Calculated properties

Calculations on NbPN3 (Amm2) with r²SCAN yield a shear modulus μ of 78.3 GPa, a Young's modulus E of 208 GPa, a Poisson ratio (ν) of 0.33, a ρ_calc of 3.99 g/cm³, a bulk modulus −V(∂P/∂V) of 201 GPa and a universal elastic anisotropy index of 1.5.